DFT results

Formula; Space group; Case; Method; Binding energy of one added S atom [eV]; Volume that one added S atom takes up [Å³]; Change of the cell's net moment with one S atom added [μB]
MgCdZn2Se4; I-42m, #121; S_i; r2SCAN+rVV10; -1.07; 18.8; 0.00